compound  space group  method  result
C3Si2  Imma, orthorhombic  GFN1-xTB (tight binding)  unit cell volume (Z = 4) 204.5 Å³; volume per atom 10.23 Å³
Pb3Sn3Se2S4  P1  LDA  unit cell volume (12 atoms) 310.2 Å³; volume per atom 25.85 Å³